Sc2Ag3Zn4 (P-3m1) by DFT (r2SCAN) -> unit cell volume 149.8 Å³, number of atoms in the cell 9
Sc5S2 (C2/c) by MACE-MPA-0 (machine-learned potential) -> unit cell volume (Z = 4) 563.7 Å³
Hf2Ni6Ga intermetallic (P-3m1, No. 164) by DFT (r2SCAN) -> unit cell volume 117.7 Å³, number of formula units Z 1, volume per atom 13.08 Å³
SrCa2H6 (P-3m1) by HSE06+D3 -> unit cell volume (Z = 1) 123.6 Å³
H4Pb2CuO4Br2 (P4mm, No. 99) by SevenNet-0 (machine-learned potential) -> unit cell volume (13 atoms) 213.6 Å³
Ta2Mo intermetallic (Cmcm, No. 63) by EAM (force field) -> unit cell volume (Z = 4) 205.8 Å³
Pd2TiIn intermetallic (Fm-3m, No. 225) by DFT (PBE) -> unit cell volume (Z = 4) 269.1 Å³
lithium scandium nickel silicide (LiScNiSi) (F-43m, No. 216) by mBEEF -> unit cell volume (Z = 4) 209.2 Å³
holmium thallium sulfide (HoTlS2) (R-3m, No. 166) by DFT (r2SCAN) (remark: not the ground state) -> unit cell volume (hexagonal axes) 311.3 Å³, number of atoms in the cell 12
NbAsO5 (P4/nmm) by SevenNet-0 (machine-learned potential) -> unit cell volume (14 atoms) 192.4 Å³
BiCuOSe (P4/nmm, No. 129) by DFT (r2SCAN) -> unit cell volume (8 atoms) 138.6 Å³
tungsten sulfide (WS3) (P6/mmm, No. 191) by DFT (PBEsol) -> unit cell volume (Z = 3) 327.3 Å³
Nb2V2C3N (R-3m, No. 166) by DFT (r2SCAN) -> unit cell volume (hexagonal axes) 240.1 Å³, number of atoms in the cell 24
strontium calcium hafnium oxide (Sr3CaHf4O12) (Pm, No. 6) by PBE0 -> unit cell volume 268.6 Å³, number of formula units Z 1, volume per atom 13.43 Å³
lutetium lead tantalum oxide (LuPb2TaO6) (P4/mmm, No. 123) by CHGNet 0.3.0 (machine-learned potential) -> unit cell volume 145.3 Å³, number of formula units Z 1
lead lutetium zinc oxide (PbLu2ZnO5) (Imm2, No. 44) by r2SCANh -> unit cell volume 238.3 Å³, number of atoms in the cell 18
rock-salt YbS (Fm-3m) by DFT (r2SCAN) -> unit cell volume (8 atoms) 171.7 Å³
Sn5STe4 (Imm2, No. 44) by DFT (r2SCAN) -> unit cell volume 631.0 Å³, number of formula units Z 2
Ti2NiAl5 intermetallic (P2, No. 3) by DFT (PBEsol) -> unit cell volume 120.3 Å³, number of atoms in the cell 8
TaH3As2O9 (Cc, No. 9) by DFT (r2SCAN) -> unit cell volume 682.2 Å³, number of formula units Z 4
Ag4SrCS (P-6m2) by SevenNet-l3i5 (machine-learned potential) -> unit cell volume (Z = 1) 147.4 Å³, volume per atom 21.06 Å³
LiNbCoAl (F-43m) by hybrid DFT (HSE06) -> unit cell volume 203.9 Å³, number of atoms in the cell 16
zirconium niobium chromium carbide (ZrNb2CrC4) (R3m, No. 160) by DFT (PBEsol) -> unit cell volume (hexagonal axes) 257.7 Å³, number of atoms in the cell 24, volume per atom 10.74 Å³
Ge2Sb2Te5 (Cm, No. 8) by DFT (r2SCAN) -> unit cell volume 572.5 Å³, number of formula units Z 2